r²SCAN+rVV10 gives Mo(110) on BeO(10−10) (wurtzite structure) (remark: this method failed a lab check: a work of adhesion's change between two substrates) a work of separation W_sep of 1.13 J/m2, a work of adhesion Wad (at most 2γ_metal) of 1.13 J/m2 and a contact angle (CA) of 132 °.